First-principles data

Ba$_{18}$BiMo$_6$O$_{54}$Y$_{11}$ [C2/m]
functional: r2SCAN
conventional cell volume: 2788 Å³
number of atoms in the cell: 180

FeHZr [Pmma]
functional: r2SCAN+rVV10
remark: doubtful: the cells may be in different spin or electronic states, so their differences needn't come from the stated change
conventional cell volume: 69.63 Å³
number of atoms in the cell: 6
volume per atom: 11.61 Å³

CaRuY$_2$ [P4/mmm]
functional: MS-B86bl
conventional cell volume: 115.9 Å³
number of formula units Z: 1
volume per atom: 28.98 Å³

ordered Mo$_{0.5}$W$_{1.5}$S$_3$ [Pm]
functional: r2SCAN
volume of the conventional unit cell (10 atoms): 166.8 Å³
volume per atom: 16.68 Å³

As$_2$O$_5$ [Cmmm]
functional: MACE-MPA-0 (machine-learned potential)
volume of the conventional unit cell: 161.7 Å³
number of atoms in the cell: 14

RbNaTeCl6 [P312]
functional: r2SCAN+rVV10
cell volume V (9 atoms): 288.4 Å³

MgO$_{12}$Si$_4$Zn$_3$ [C2]
functional: SevenNet-0 (machine-learned potential)
volume of the unit cell: 576.7 Å³
number of formula units Z: 2

cubic perovskite BaO$_3$Si
functional: r2SCAN
unit cell volume (Z = 1): 54.46 Å³

Cu$_2$GeLi [Fm-3m]
functional: HSE06
volume of the unit cell (16 atoms): 204.2 Å³
volume per atom: 12.76 Å³

CsTlRuCl6 [F-43m]
functional: SevenNet-l3i5 (machine-learned potential)
cell volume V (Z = 4): 1079 Å³
volume per atom: 29.97 Å³

MoSi$_2$Ti [Immm]
functional: MACE-MPA-0 (machine-learned potential)
unit-cell volume: 114.5 Å³
number of atoms in the cell: 8

Nb$_3$O$_8$Ta [C2/m]
functional: PBEsol
cell volume: 279.8 Å³
number of formula units Z: 2
volume per atom: 11.66 Å³

CaUP2 [R-3m]
functional: r2SCAN
volume of the conventional unit cell (hexagonal axes, Z = 3): 289.1 Å³
volume per atom: 24.09 Å³

B$_5$BaKO$_9$ [P2$_1$/c]
functional: optB86b-vdW
unit-cell volume (64 atoms): 786.6 Å³

C$_5$H$_{12}$Cl$_2$N$_4$OZn [P-1]
functional: r2SCAN+D3(BJ)
cell volume V: 514.3 Å³
number of formula units Z: 2
volume per atom: 10.29 Å³

F$_7$LiMn$_2$Ni [P-1]
functional: r2SCAN+U
unit cell volume (Z = 2): 258.9 Å³
volume per atom: 11.77 Å³

ZrSn2 [P6422]
functional: MACE-MPA-0 (machine-learned potential)
cell volume V: 210.0 Å³
number of atoms in the cell: 9
volume per atom: 23.33 Å³

InMg$_3$N [Pm-3m]
functional: r2SCAN
volume of the unit cell (Z = 1): 82.43 Å³

B2 RuTi [Pm-3m]
functional: LDA
unit cell volume (2 atoms): 27.56 Å³

trirutile CoO$_6$Ta$_2$
functional: MACE-MPA-0 (machine-learned potential)
cell volume: 212.8 Å³
number of formula units Z: 2

Al$_3$Cu$_3$Ni$_2$ [C2/m]
functional: PET-OMAD-S (machine-learned potential)
volume of the conventional unit cell (Z = 2): 195.3 Å³

AlBMn$_2$ [Cmcm]
functional: r2SCAN
volume of the conventional unit cell (16 atoms): 179.4 Å³
volume per atom: 11.21 Å³

Cd$_6$S$_5$Se [C2/m]
functional: LDA
unit cell volume: 477.5 Å³
number of atoms in the cell: 24
volume per atom: 19.90 Å³

HfS$_4$Zr [C2/m]
functional: optB88-vdW
unit cell volume: 532.2 Å³
number of formula units Z: 4
volume per atom: 22.18 Å³

Ca$_2$Co$_2$Mg [C2/m]
functional: HISS
remark: doubtful
unit cell volume: 248.9 Å³
number of formula units Z: 2

BiCCaN [R3m]
functional: PBEsol
unit cell volume (hexagonal axes, Z = 3): 276.6 Å³

LuAgF4 [P-6]
functional: r2SCAN
volume of the conventional unit cell: 222.5 Å³
number of atoms in the cell: 18

Au$_2$BaSe$_2$SnTe$_2$ [C2]
functional: MACE-MPA-0 (machine-learned potential)
unit-cell volume (Z = 2): 538.8 Å³

CuGe$_2$Hf$_2$ [C2/m]
functional: SevenNet-0 (machine-learned potential)
volume of the unit cell (20 atoms): 340.5 Å³
volume per atom: 17.02 Å³

CdPbSeTe [P2/m]
functional: r2SCAN
unit cell volume: 230.9 Å³
number of atoms in the cell: 8

N$_5$Ti$_2$V$_2$Zr [Cm]
functional: PBE
volume of the conventional unit cell: 197.2 Å³
number of atoms in the cell: 20
volume per atom: 9.861 Å³

Al$_2$Li$_3$ [R-3m]
functional: HSE06
cell volume (hexagonal axes, Z = 3): 241.3 Å³
volume per atom: 16.09 Å³